r2SCAN+D3(BJ) gives 18R-tin diselenide a unit cell volume (hexagonal axes) of 708.9 Å³ and a number of atoms in the cell of 27.